Task: estimate the r2SCAN with HSE06's shift result for amorphous Ge15Se85 (remark: a learned potential made the glass).
Answer: index of refraction (n) for 1550 nm light 2.572

Q: What does r2SCAN+rVV10 give for ordered Zr0.5Ti0.5Te2 [C2/m]?
A: The free-carrier plasma frequency is 2.16 eV, the v_F,rms is 4.00 ×10⁵ m/s, the ρ·λ is 46.3 ×10⁻¹⁶ Ω m², the minimum plasma energy ħω_p is 1.51 eV, the ω_p,max is 2.48 eV and the ρλ product along the best axis is 35.5 ×10⁻¹⁶ Ω m².

Task: estimate the hybrid DFT (HSE06) result for As7 B7 Ge1 Si1 [Pmm2].
Answer: calculated bandgap energy 0.83 eV

Task: estimate the r2SCAN+rVV10 result for Br1 Cl1 Gd2 O2 [P4mm].
Answer: hole effective density of states (Nv) at 300 K 1.4e+20 cm⁻³, VB1–VB2 splitting in the spin channel of the VBM 0.00 eV and splitting between the highest spin-up and highest spin-down valence states 0.01 eV

Task: estimate the LDA+SOC result for In2PtAg intermetallic [P4/mmm] (remark: doubtful).
Answer: average band velocity magnitude at E_F 7.884 10⁵ m/s

Q: What does hybrid DFT (HSE06) give for MgZn4Cd3S2Se2Te4 [P1]?
A: The mixing energy relative to Zn2Cd2SSeTe2 and Mg2Zn2SSeTe2 in the P-4 structure is -0.019 meV/atom.

Task: estimate the DFT (r2SCAN) result for Fe3RhAs8 (iron rhodium arsenide) [P2/m].
Answer: DOS(E_F) 0.21 per eV per atom

Task: estimate the DFT (r2SCAN) result for PbCrOsO6 (lead chromium osmium oxide) [P312].
Answer: main component V_zz of the EFG tensor at Pb -3.77 ×10²¹ V/m², EFG asymmetry parameter η at the Pb site 0.00, main component V_zz of the EFG tensor at Cr -1.27 ×10²¹ V/m², EFG asymmetry parameter η at the Cr site 0.00, absolute value of eQV_zz/h at the chromium nucleus 4.59 MHz and max. NQR freq. (Cr) 2.30 MHz

Q: What does r2SCAN+U give for CrTiTaO6 (chromium titanium tantalum oxide) [P42nm]?
A: The 2p-projected electron count per O site in the occupied bands is 4.9 and the occupied O 2p band centre relative to the VBM is -3.30 eV.

Task: estimate the DFT (r2SCAN) result for Ru2RhPt [P4mm].
Answer: main component V_zz of the EFG tensor at Rh 0.69 ×10²¹ V/m² and EFG asymmetry parameter η at the Rh site 0.00

Task: estimate the DFT (r2SCAN) result for ScZr4S8 (scandium zirconium sulfide) [R-3m].
Answer: DOS(E_F) 0.34 per eV per atom

Task: estimate the PBEsol+DMFT at 600 K with a fixed double counting result for ZnTi2Te4 (zinc titanium telluride) [Fd-3m] (double counting: fixed, bands: pbesol, kelvin: 600).
Answer: proportion of states on the magnetic ions at the poorer edge of the DMFT band gap, defined as 0 if the gap is absent or set by a broad band 0.00 %

Task: estimate the DFT (r2SCAN) result for ordered CaGa3.5Al0.5 [P-4m2].
Answer: main component V_zz of the EFG tensor at Ca 0.82 ×10²¹ V/m², EFG asymmetry parameter η at the Ca site 0.31, absolute value of eQV_zz/h at the calcium nucleus 0.805 MHz, max. NQR freq. (Ca) 0.171 MHz, main component V_zz of the EFG tensor at Al -1.88 ×10²¹ V/m² and EFG asymmetry parameter η at the Al site 0.00

Task: estimate the DFT (r2SCAN) result for V14MoIr intermetallic [P4/mmm].
Answer: volume dependence of the magnetic moment, ∂ln m/∂ln V 15.2 and bulk modulus of elasticity 202 GPa

Task: estimate the hybrid DFT (HSE06) result for SrCaAgMg [Cm] (remark: doubtful: it includes the strain energy of another functional's geometry).
Answer: ΔE vs. Pm order 1.101 meV/atom

Task: estimate the r2SCAN with HSE06 band edges result for N on S's site in Sr2ScGaS5 [Cmc21] (site 4a at 0 0.05 0.64).
Answer: spectral width of the emission at T = 300 K (e⁻ capture, initial q = 0) 0.49 eV